According to DFT-r2SCAN, tetragonal In2Fe3Ti (P4/mmm, #123) (remark: doubtful) has a volume of the conventional unit cell of 94.16 Å³, a number of formula units Z of 1 and a volume per atom of 15.69 Å³.
At the PET-MAD-S 1.6 (machine-learned potential) level, orthorhombic W3Ge4Si2 (C222, #21) shows a unit cell volume of 258.5 Å³ and a number of formula units Z of 2.
According to r2SCANh, triclinic Sn7GaZn8Cu15PbS32 (P1, #1) has a unit cell volume (64 atoms) of 1287 Å³.
According to PET-OMat-S (machine-learned potential), orthorhombic Sn3Ge3Si2 (Fmm2, #42) has a cell volume of 875.3 Å³ and a number of atoms in the cell of 32.
At the PBE+D3(BJ) level, monoclinic MoWNb2S8 (Cm, #8) shows a conventional cell volume of 424.5 Å³ and a number of formula units Z of 2.
According to DFT-r2SCAN, LiCN (Pnma) has a cell volume V of 211.0 Å³ and a number of atoms in the cell of 12.
At the BEEF-vdW level, calciotantite (Ta4CaO11) shows a unit-cell volume of 424.0 Å³ and a number of atoms in the cell of 32.
At the r2SCAN+D3(BJ) level, tetragonal CuBaSF (P4/nmm, #129) shows a unit cell volume of 149.0 Å³, a number of formula units Z of 2 and a volume per atom of 18.63 Å³.